First-principles data

Crystal, Space group, Theory, Remark, Energy of mixing from Ag7Sn3 and Ag7In3 in the C2/m structure [meV/atom]
Ag7InSn2, C2/m, WC, doubtful: it includes the strain energy of another functional's geometry, 2.831